DFT results

Compound & Space group & Method & Result \\
\hline
tetragonal AlRu$_{4}$Ta$_{3}$ & P4/mmm & r²SCAN & unit cell volume (Z = 1) 121.4 Å³ \\
WAs & Cmcm & DFT-LDA & unit-cell volume 370.9 Å³; number of atoms in the cell 24; volume per atom 15.45 Å³ \\